DFT results

1. Lu3As2Se in P-3m1: MS-B86bl (remark: doubtful: the cell isn't fully relaxed) cell volume 135.4 Å³, number of atoms in the cell 6, volume per atom 22.56 Å³
2. K2TeOF4 in Cmcm: DFT (PBEsol) cell volume V 576.5 Å³, number of formula units Z 4